With r2SCAN+rVV10, we obtain for Ag2Br4Cl (C2/m) a plasma frequency of 0.48 eV, a vF,rms of 1.22 ×10⁵ m/s, a figure of merit ρ0λ of 311 ×10⁻¹⁶ Ω m², a minimum unscreened plasma frequency of 0.32 eV, a largest intraband plasma frequency of 0.57 eV and a ρ0λ along the best axis of 229 ×10⁻¹⁶ Ω m².
With r²SCAN, we obtain for Au2InMg3 (P4/mmm) a plasma frequency of 8.10 eV, a vF,rms of 12.8 ×10⁵ m/s, a figure of merit ρ0λ of 10.1 ×10⁻¹⁶ Ω m², a minimum unscreened plasma frequency of 8.00 eV, a largest intraband plasma frequency of 8.15 eV and a ρ0λ along the best axis of 10.0 ×10⁻¹⁶ Ω m².
With r²SCAN, we obtain for GeNi2Zr2 (P4/mbm) a plasma frequency of 3.89 eV, a vF,rms of 4.52 ×10⁵ m/s, a figure of merit ρ0λ of 15.3 ×10⁻¹⁶ Ω m², a minimum unscreened plasma frequency of 2.72 eV, a largest intraband plasma frequency of 5.53 eV and a ρ0λ along the best axis of 7.84 ×10⁻¹⁶ Ω m².
With r²SCAN, we obtain for Al3CuHf3Pd2 (P-62m) a plasma frequency of 2.93 eV, a vF,rms of 3.73 ×10⁵ m/s, a figure of merit ρ0λ of 22.5 ×10⁻¹⁶ Ω m², a minimum unscreened plasma frequency of 1.99 eV, a largest intraband plasma frequency of 4.21 eV and a ρ0λ along the best axis of 11.8 ×10⁻¹⁶ Ω m².